DFT results

| Compound | Symmetry | Case | experimental value | Functional | Remark | Result |
|---|---|---|---|---|---|---|
| NiAs$_2$O$_4$ | No. 135 | - | - | HSE06 | - | calculated least direct gap 4.20 eV |
| Sc7Al | Fm-3m | - | - | r2SCAN | metallic, and in good metals electrons carry most of the heat | bulk over shear modulus 1.75; longitudinal sound speed 5.88 km/s; transverse sound speed 3.35 km/s; mean sound speed 3.72 km/s; Debye temperature 387 K; minimum lattice thermal conductivity 0.85 W/(m K) |
| La$_2$MgO$_4$ | No. 64 | - | - | r2SCAN + SOC | - | valence spin splitting 0.00 meV; valence spin splitting coefficient α 0.00 eV Å; conduction spin splitting 0.00 meV; conduction spin splitting coefficient α 0.00 eV Å |
| NbNiGe | Pnma | (100) surface, 9.4 Å film | - | vdW-DF3-opt1 | - | work function 4.93 eV |
| RbNaFe$_2$Br$_8$ | No. 12 | - | - | r2SCAN+U+rVV10 | - | calculated least direct gap 2.23 eV |
| Y6InSe3 | P21/m | - | - | r2SCAN+rVV10 | - | net magnetic moment 0.00 μB per atom |
| Rb2NpO4 | I4/mmm | - | - | r2SCAN+U | - | electrons per atom (filled shells, O 2p) 4.7; band centre from the valence band top (filled shells, O 2p) -2.03 eV |
| Fe7Ni | R-3m | - | - | PBEsol | - | calculated band gap 0.00 eV |
| Mn$_6$CoIr | No. 139 | - | - | r2SCAN | - | bulk modulus 112 GPa |
| CdSnP$_2$ chalcopyrite(114) surface | - | - | - | r2SCAN | - | surface energy 0.80 J/m² |
| TaW7 | Im-3m | - | - | r2SCAN | - | vibrational free energy (50 K) 30 meV/atom; vibrational free energy (100 K) 28 meV/atom; vibrational free energy (200 K) 10 meV/atom; vibrational free energy (298 K) -18 meV/atom; vibrational free energy (600 K) -148 meV/atom; vibrational free energy (1000 K) -380 meV/atom |
| SrHfN$_2$ | No. 129 | - | - | r2SCAN | - | volume 16.6 Å³ per atom |
| a-Al$_{0.73}$Ta$_{0.18}$Zr$_{0.09}$O$_{1.725}$ | - | - | - | r2SCAN+rVV10 | a learned potential made the glass | density 4.644 g/cm³; Young's modulus 143 GPa; mean coordination of the cations 4.96; mean bond length 1.882 Å; formation energy -3.21 eV/atom |
| delafossite CoPdO2 | R-3m | - | - | r2SCAN+U | - | absorption of a small sphere in water (400 to 700 nm) 15 μm²/μm³; absorption of a small sphere in water (700 to 1350 nm) 9.0 μm²/μm³ |
| WC-type MoN | No. 187 | - | - | a learned potential, harmonic, on a structure that the potential relaxed and DFT didn't | - | lowest optical phonon at Γ (negative if imaginary) by a learned potential 509 cm⁻¹; highest phonon at Γ without the LO shift by a learned potential 529 cm⁻¹; lowest phonon among the waves that double the cell (negative if imaginary) by a learned potential 132 cm⁻¹; most imaginary phonon (negative, or 0 if there is none) by a learned potential 0 cm⁻¹; top of the phonon spectrum by a learned potential 590 cm⁻¹; mean phonon frequency by a learned potential 340 cm⁻¹ |
| Y$_3$Au$_2$Si$_3$ | No. 63 | - | - | r2SCAN | - | mean Bader charge (Y) 1.62 e; mean Bader charge (Au) -1.34 e; mean Bader charge (Si) -0.73 e |
| Hf2Zn3Al | P63/mmc | - | - | r2SCAN | - | interband ε2 (0.5 eV) 57; interband ε2 (0.75 eV) 52; interband ε2 (1 eV) 35; interband ε2 (1.25 eV) 27; interband ε2 (1.5 eV) 24; interband ε2 (2 eV) 18 |
| Ca$_2$Cr$_2$O$_7$ | No. 2 | - | - | r2SCAN+U | - | other spins edge below the valence band top 2.14 eV; other spins edge above the conduction band bottom 0.94 eV |
| cubic perovskite RbHgF$_3$ | No. 221 | - | - | r2SCAN shifted to the HSE06 gap | - | direct absorption at 589 nm 0.00 per μm; efficiency of an ideal solar cell 0.5 μm thick by direct absorption 0.0 % |
| Mg$_2$CoIn$_8$ | No. 123 | - | - | r2SCAN | - | net magnetic moment 0.00 μB per atom |
| Mn3FeCl8 | C2/m | - | - | r2SCAN+U+rVV10 | - | nearest neighbours (Fe–Cl) 2.49 Å; nearest neighbours (Mn–Cl) 2.53 Å |
| Sb$_3$O$_4$F | No. 14 | - | - | r2SCAN | - | density 5.36 g/cm³; energy above competing phases -6 meV/atom; cohesive energy 4.09 eV/atom |
| CoPS | Pbca | - | - | r2SCAN + SOC | The undoped crystal's own electrons and holes change the coefficient by 10 μV/K or more up to 10¹⁸ per cm³ at 900 K, and the second set's often at heavier doping and lower temperature too. Those values hang on the gap, and on giving electrons and holes the same relaxation time. r2SCAN usually makes a gap too narrow. HSE06 gives these bands a gap of 1.88 eV | undoped Seebeck coefficient (a, 600 K) 394 μV/K; undoped Seebeck coefficient (a, 900 K) 125 μV/K; undoped Seebeck coefficient (b, 600 K) 529 μV/K; undoped Seebeck coefficient (b, 900 K) 348 μV/K; undoped Seebeck coefficient (c, 600 K) 153 μV/K; undoped Seebeck coefficient (c, 900 K) -41 μV/K |
| AgAlTe$_2$ | No. 122 | geometry optimized at the r²SCAN+rVV10 level | band gap 2.27 eV (chalcopyrite, 300 K) | HSE06 with spin-orbit coupling | - | calculated least direct gap 1.92 eV |